{"compound": "monoclinic Ba2Mn2As2O (001) surface", "space_group": "C2/m, #12", "system": "terminated by Ba over As", "method": "r²SCAN", "outer atoms move out from slab middle (Ba) [Å]": -0.12}
{"compound": "orthorhombic Al2Te2Se", "space_group": "Imm2, #44", "method": "r2SCAN+rVV10", "hole mass (along a) [m_e]": 0.41, "hole mass (along c) [m_e]": 1.6, "hole mass (along b) [m_e]": 19}
{"compound": "orthorhombic CrRu3P2", "space_group": "Pmc21, #26", "method": "r²SCAN", "electrons per atom (filled shells, Cr 3d)": 5.0, "band centre from the Fermi level (filled shells, Cr 3d) [eV]": -2.25, "electrons per atom (filled shells, Ru 4d)": 7.3, "band centre from the Fermi level (filled shells, Ru 4d) [eV]": -3.07, "electrons per atom (filled shells, P 3p)": 3.4, "band centre from the Fermi level (filled shells, P 3p) [eV]": -5.66}
{"compound": "spinel MgCr2O4", "method": "HSE", "electronic permittivity": 3.95, "refractive index": 1.99, "birefringence": 0.000, "reflectance below the gap": 0.109, "electronic polarisability [Å³ per formula unit]": 8.60, "experiment": "refractive index = 2 (picrochromite, cubic, at 589 nm)"}